Task: estimate the r2SCAN+rVV10 result for a film of Ge(111) [Fd$\bar{3}$m] on Si(111) [Fd$\bar{3}$m].
Answer: shortest distance across the interface 2.39 Å

Q: What does r2SCAN+rVV10 give for a film of TiC(100) [Fm$\bar{3}$m] on ZrO$_{2}$(111) [Fm$\bar{3}$m]?
A: The shortest distance across the interface is 2.08 Å and the interfacial dipole is -0.0410 eV.

Task: estimate the r2SCAN+rVV10 result for a film of TbMg(110) [Pm$\bar{3}$m] on BN(110) [F$\bar{4}$3m].
Answer: shortest distance across the interface 2.13 Å and interfacial dipole -0.96 eV

Q: What does r2SCAN+rVV10 give for a film of PtGe$_{2}$(010) [Pnnm] on CuBS$_{2}$(110) [I$\bar{4}$2d]?
A: The shortest distance across the interface is 2.10 Å and the interfacial dipole is 0.32 eV.

Q: What does r2SCAN+rVV10 give for a film of SiO$_{2}$(100) [P4$_{1}$2$_{1}$2] on Ca$_{2}$SiO$_{4}$(100) [Pnma]?
A: The shortest distance across the interface is 1.65 Å.

Task: estimate the r2SCAN+rVV10 result for Cmcm HfSi2(010) on Cmcm KCuO2(010).
Answer: shortest distance across the interface 1.73 Å

Task: estimate the r2SCAN+rVV10 result for a film of CdSnP$_{2}$(100) [I$\bar{4}$2d] on CdS(100) [F$\bar{4}$3m], lattice match 2.
Answer: minimum film–substrate interatomic distance 2.49 Å

Task: estimate the r2SCAN+rVV10 result for a film of ZrAl$_{3}$(001) [I4/mmm] on SrTiO$_{3}$(100) [Pm$\bar{3}$m].
Answer: shortest distance across the interface 1.93 Å and interfacial dipole 0.174 eV